Calculated properties

compound & symmetry & system & method & remark & surface energy per unit area [J/m²] \\
\hline
η2-CuAl(31$\bar{3}$) slab & - & outermost layer Al, subsurface CuAl & r2SCAN & - & 1.41 \\
NiIrCuGa(100) slab & #216 & outermost layer a half layer of CuGa, subsurface NiIr & r2SCAN & - & 2.36 \\
TlPbZrNbO$_6$(11$\bar{2}$0) slab & #160 & - & r2SCAN & - & 0.83 \\
delafossite LuAgO$_2$(0001) slab & #166 & outermost layer a half layer of Ag, subsurface O & r2SCAN & - & 1.22 \\
NaLaAu$_2$As$_2$(110) slab & #58 & - & r²SCAN+rVV10 & - & 0.91 \\
HfZrSn$_2$S$_8$(100) slab & #119 & 8.3 Å thick & LDA & doubtful: it includes the strain energy of another functional's geometry & 0.45 \\
TaReSi(121) slab & #46 & - & r2SCAN & - & 2.63 \\
Na$_2$HfSi$_2$O$_7$(110) slab & #2 & - & r2SCAN & - & 1.09 \\
MnGaAs$_2$(103) slab & #122 & - & r2SCAN & - & 0.72 \\
LiAl$_5$Sb$_4$Te$_2$(100) slab & #8 & - & r²SCAN+rVV10 & - & 0.60 \\
glaserite-type Rb$_3$NaRu$_2$O$_8$(01$\bar{1}$2) slab & - & - & r2SCAN & - & 0.31 \\
V$_8$MoCr$_2$(401) slab & #12 & - & r2SCAN & - & 2.67 \\
SrPtSi(100) slab & #198 & - & r²SCAN+rVV10 & - & 1.44 \\
TaO(BO$_3$) & #74 & (100) facet & r²SCAN+rVV10 & - & 0.71 \\
Cs$_2$MgSnTe$_4$(100) slab & #121 & 13.6 Å thick & LAK & doubtful: it includes the strain energy of another functional's geometry & 0.21 \\
Ra$_3$ZnO$_4$(10$\bar{1}$4) slab & #167 & - & r2SCAN & - & 0.61 \\
Tl$_8$TiO$_6$(2$\bar{1}$$\bar{1}$3) slab & #148 & - & r²SCAN+rVV10 & - & 0.32 \\
ScZn12 & I4/mmm & (112) surface & r2SCAN & - & 1.12 \\
BaCuSF & P4/nmm & (112) surface & r2SCAN & - & 0.52 \\
ordered TiGe$_{1.5}$Si$_{0.5}$(001) slab & #51 & - & r2SCAN & - & 1.21 \\
TiMoB & Cmcm & (010) surface & r²SCAN+rVV10 & - & 3.05 \\
ordered Hf$_{0.2}$Zr$_{0.8}$C(001) slab & #139 & outermost layer ZrC, subsurface ZrC and HfC & r2SCAN & - & 1.71 \\
Ta$_2$CrB$_2$(201) slab & #127 & spin-restricted & r2SCAN & - & 3.53 \\
Ti$_3$O$_5$(023) slab & #63 & - & r2SCAN & - & 0.88 \\
ordered Ba$_{0.5}$Sr$_{0.5}$O(10$\bar{1}$7) slab & #166 & - & r2SCAN & - & 0.66 \\
Sc$_3$TiO$_6$(0001) slab & #148 & - & r2SCAN & - & 1.34 \\
Ta$_9$Ir$_8$AuGa$_2$Ge$_7$(001) slab & #119 & - & r2SCAN & - & 2.19 \\
Hf$_2$BeSi(100) slab & #11 & - & r2SCAN & - & 1.97 \\
rock-salt PbSe & Fm-3m & (210) surface & r²SCAN+rVV10 & - & 0.45 \\
Nb4Cr2Si5 & Ibam & (010) surface & r2SCAN & - & 2.09 \\
CaNiGa2 & Cmcm & (010) surface, ending in Ca over 2 Ga & r2SCAN & - & 0.89 \\
Na6MnO4 & P63mc & (10-10) surface & r2SCAN & - & 0.44 \\